| formula | symmetry | system | functional | result |
|---|---|---|---|---|
| antifluorite Na₂Se | Fm3̄m | 2 GPa | PBEsol | electron effective mass m* 0.23 m_0 |
| RuAsP | P21/c | - | r2SCAN, of the electrons alone, at long wavelengths | n_max − n_min 0.604; n 4.310 |